First-principles data

At the r2SCAN meta-GGA level, barium scandium silicide (BaScSi) (P4/nmm) shows a CIE L* of 72, a CIELAB a* (+ red, − green) of -1, a color parameter b* of 2 and a CIELAB chroma C* of 2.

At the r2SCAN meta-GGA level, intermetallic CaPdZnAl (R3m) shows a CIE L* of 82, a CIELAB a* (+ red, − green) of 6, a color parameter b* of 11 and a CIELAB chroma C* of 13.

At the r2SCAN meta-GGA level, intermetallic SrYAgSn (F-43m) shows a CIE L* of 76, a CIELAB a* (+ red, − green) of 0.00, a color parameter b* of -4 and a CIELAB chroma C* of 4.

According to r2SCAN meta-GGA, palladium iridium sulfide (Pd₂IrS₂) (Ibam) has a CIE L* of 77, a CIELAB a* (+ red, − green) of -2, a color parameter b* of 2 and a CIELAB chroma C* of 3.

At the r2SCAN+rVV10 level, Hf2CBi2 (R-3m) shows a CIE L* of 79, a CIELAB a* (+ red, − green) of 1, a color parameter b* of 2 and a CIELAB chroma C* of 2.

According to r2SCAN meta-GGA, La4RuAg (F-43m) has a CIE L* of 81, a CIELAB a* (+ red, − green) of 0.00, a color parameter b* of 4 and a CIELAB chroma C* of 4.

According to r2SCAN+rVV10, AsBa₂Sb₂Sc₂ (I4/mmm) has a CIE L* of 68, a CIELAB a* (+ red, − green) of 0.00, a color parameter b* of -3 and a CIELAB chroma C* of 3.

According to r2SCAN meta-GGA, Ru2RhPt (P4mm) has a CIE L* of 91, a CIELAB a* (+ red, − green) of 0.00, a color parameter b* of 2 and a CIELAB chroma C* of 2.

According to r2SCAN meta-GGA, intermetallic Ba₂RhGa₃ (P6₃/mmc) has a CIE L* of 71, a CIELAB a* (+ red, − green) of 5, a color parameter b* of -1 and a CIELAB chroma C* of 6.

At the r2SCAN meta-GGA level, intermetallic Mg₂Ag₃Al (Cmcm) shows a CIE L* of 85, a CIELAB a* (+ red, − green) of -2, a color parameter b* of -4 and a CIELAB chroma C* of 5.

At the r2SCAN meta-GGA level, intermetallic Sc₅RhPt₄ (P4/mmm) shows a CIE L* of 78, a CIELAB a* (+ red, − green) of -2, a color parameter b* of 43 and a CIELAB chroma C* of 43.

According to r2SCAN meta-GGA, intermetallic Ca₃ZnGa₂ (Cmmm) has a CIE L* of 82, a CIELAB a* (+ red, − green) of 3, a color parameter b* of 4 and a CIELAB chroma C* of 5.

According to r2SCAN meta-GGA, nickel copper germanide (Ni₄Cu₃Ge) (Pmma) has a CIE L* of 81, a CIELAB a* (+ red, − green) of 1, a color parameter b* of 6 and a CIELAB chroma C* of 6.

At the r2SCAN meta-GGA level, intermetallic IrZn₄ (C2/c) shows a CIE L* of 77, a CIELAB a* (+ red, − green) of -1, a color parameter b* of 4 and a CIELAB chroma C* of 4.

At the r2SCAN meta-GGA level, AuS₂SeSn₄ (P2/m) shows a CIE L* of 80, a CIELAB a* (+ red, − green) of 2, a color parameter b* of -2 and a CIELAB chroma C* of 3.

At the r2SCAN meta-GGA level, orthorhombic BaNi₂P₄ shows a CIE L* of 70, a CIELAB a* (+ red, − green) of 1, a color parameter b* of 2 and a CIELAB chroma C* of 2.

According to r2SCAN meta-GGA, calcium platinum germanide (Ca₃Pt₃Ge) (C2/m) has a CIE L* of 75, a CIELAB a* (+ red, − green) of 1, a color parameter b* of 5 and a CIELAB chroma C* of 5.

At the r2SCAN meta-GGA level, LaOPRu (P4/nmm) shows a CIE L* of 69, a CIELAB a* (+ red, − green) of 7, a color parameter b* of 1 and a CIELAB chroma C* of 7.

At the r2SCAN meta-GGA level, intermetallic TiNb₃In (C2/m) shows a CIE L* of 81, a CIELAB a* (+ red, − green) of 0.00, a color parameter b* of 4 and a CIELAB chroma C* of 4.

According to r2SCAN+rVV10, magnesium zirconium nitride (Mg₂ZrN₂) (P-3m1) has a CIE L* of 69, a CIELAB a* (+ red, − green) of 7, a color parameter b* of 35 and a CIELAB chroma C* of 35.

At the r2SCAN+rVV10 level, yttrium indium selenide (Y₈InSe₄) (I4/m) shows a CIE L* of 71, a CIELAB a* (+ red, − green) of 2, a color parameter b* of 6 and a CIELAB chroma C* of 6.

At the r2SCAN meta-GGA level, intermetallic Ni₂RhAl₃ (P4/mmm) shows a CIE L* of 71, a CIELAB a* (+ red, − green) of 3, a color parameter b* of 4 and a CIELAB chroma C* of 5.

At the r2SCAN meta-GGA level, intermetallic Sc₅Zn₂Sn (I4/mcm) shows a CIE L* of 71, a CIELAB a* (+ red, − green) of 1, a color parameter b* of -2 and a CIELAB chroma C* of 2.

At the r2SCAN meta-GGA level, WPdPt2 (P4/mmm) shows a CIE L* of 84, a CIELAB a* (+ red, − green) of -1, a color parameter b* of -1 and a CIELAB chroma C* of 1.

According to r2SCAN meta-GGA, intermetallic MgZr₂Al (P4/mmm) has a CIE L* of 77, a CIELAB a* (+ red, − green) of 0.00, a color parameter b* of 1 and a CIELAB chroma C* of 1.

At the r2SCAN+rVV10 level, vanadium molybdenum sulfide (VMoS₄) (P-6m2) shows a CIE L* of 69, a CIELAB a* (+ red, − green) of 1, a color parameter b* of -2 and a CIELAB chroma C* of 2.

At the r2SCAN meta-GGA level, intermetallic La₃Cu₂In₇ (R-3m) shows a CIE L* of 82, a CIELAB a* (+ red, − green) of 1, a color parameter b* of 2 and a CIELAB chroma C* of 2.

At the r2SCAN meta-GGA level, L12 Rh₃Ti shows a CIE L* of 84, a CIELAB a* (+ red, − green) of 4, a color parameter b* of -5 and a CIELAB chroma C* of 6.

At the r2SCAN meta-GGA level, intermetallic Y₅ScIr₆ (Cmmm) shows a CIE L* of 78, a CIELAB a* (+ red, − green) of 6, a color parameter b* of 26 and a CIELAB chroma C* of 27.

According to r2SCAN meta-GGA, intermetallic Mg₂PtAg (P4/mmm) has a CIE L* of 86, a CIELAB a* (+ red, − green) of 7, a color parameter b* of 1 and a CIELAB chroma C* of 7.

According to r2SCAN meta-GGA, intermetallic Sc₂Pd₉Pt (P4/mmm) has a CIE L* of 78, a CIELAB a* (+ red, − green) of -3, a color parameter b* of -5 and a CIELAB chroma C* of 6.

At the r2SCAN+U level, double perovskite Ba₂NiO₆Os shows a CIE L* of 54, a CIELAB a* (+ red, − green) of 1, a color parameter b* of -10 and a CIELAB chroma C* of 10.